Calculated properties

DFT-r2SCAN gives strontium vanadium silicide (SrV4Si2) [No. 65] (remark: the magnetic order is undecided) a total spin moment of 0.00 μB per formula unit.